Calculated properties

r2SCAN meta-GGA gives O6 Se2 Ti1 Zr3 (Pm) a conventional cell volume of 182.1 Å³ and a number of formula units Z of 1. r2SCAN+rVV10 predicts that Bi1 Ga1 O2 (P-1) has a unit cell volume (48 atoms) of 773.8 Å³. HSE12s predicts that Ge2 Hf1 La2 Zr1 (C2/m) has a volume of the conventional unit cell of 307.5 Å³ and a number of formula units Z of 2. GGA-PBEsol predicts that C4 Hf3 Ta1 (P4/mmm) has a unit-cell volume (Z = 1) of 94.85 Å³. PET-OMat-S (machine-learned potential) gives Ge3 Ni4 Si1 (Pm) a volume of the conventional unit cell of 106.1 Å³ and a number of formula units Z of 1. r2SCAN meta-GGA gives Al5 As5 In1 P1 (Cm) a conventional cell volume of 558.3 Å³ and a number of atoms in the cell of 24. HSE06 hybrid DFT gives bcc Cu a unit cell volume of 23.99 Å³, a number of atoms in the cell of 2 and a volume per atom of 12.00 Å³. PET-OMat-S (machine-learned potential) gives Pt10Cd2AsP (I4/mmm) a volume of the unit cell of 460.2 Å³ and a number of atoms in the cell of 28. PET-OMat-S (machine-learned potential) gives Mn4Co2PdNi (Amm2) (remark: doubtful: the cells may differ in a second way, such as a distortion that only some of them made, so their differences needn't come from the stated change) a unit-cell volume of 205.2 Å³, a number of atoms in the cell of 16 and a volume per atom of 12.82 Å³. r2SCAN meta-GGA predicts that Al1 Pt2 (I4/mmm) has a volume of the conventional unit cell (6 atoms) of 87.42 Å³. r2SCAN meta-GGA predicts that Au1 Ba1 Bi1 Tl2 (I4mm) has a unit cell volume of 318.4 Å³ and a number of atoms in the cell of 10. r2SCAN+rVV10 predicts that C7Cl5F3 (Cm) has a cell volume (30 atoms) of 509.4 Å³ and a volume per atom of 16.98 Å³. PET-MAD-S 1.6 (machine-learned potential) gives rock salt LiCl (Fm-3m) a volume of the conventional unit cell (Z = 4) of 134.2 Å³. DFT-LDA gives Se5 Ti4 (I4/m) a unit-cell volume of 317.3 Å³ and a number of atoms in the cell of 18. DFT-LDA predicts that NiAgAl2 (R3m) has a volume of the conventional unit cell (hexagonal axes, 12 atoms) of 169.5 Å³ and a volume per atom of 14.13 Å³. GGA-PBEsol predicts that Al1 N4 Sc1 Y2 (C2/m) has a volume of the conventional unit cell of 193.1 Å³, a number of formula units Z of 2 and a volume per atom of 12.07 Å³. r2SCAN meta-GGA predicts that Pd1 Rh1 Sb1 Sc1 (F-43m) has a volume of the unit cell (16 atoms) of 273.3 Å³. r2SCAN meta-GGA gives Mg4STe3 (Cm) a unit cell volume of 490.2 Å³ and a number of formula units Z of 2. PET-OMat-S (machine-learned potential) predicts that As1 Fe1 (P6_3/mmc) (remark: not the ground state) has a unit cell volume of 56.83 Å³ and a number of formula units Z of 2. r2SCAN+rVV10 predicts that B2 Br3 Cd1 Dy3 F2 H8 O2 (P3) has a unit cell volume of 277.4 Å³ and a number of atoms in the cell of 21. r2SCAN+rVV10 gives Cd1 Ni6 Pr12 (Im-3) a unit cell volume (Z = 2) of 1013 Å³. r2SCAN+D4 gives Br2 Hg1 (Pbca) a cell volume (12 atoms) of 393.8 Å³. PET-OMAD-S (machine-learned potential) predicts that Al5 W1 (P6_322) has a unit-cell volume (12 atoms) of 181.4 Å³. r2SCAN meta-GGA predicts that Li3 Nb6 O11 (P-3m1) has a conventional cell volume of 232.8 Å³ and a number of atoms in the cell of 20.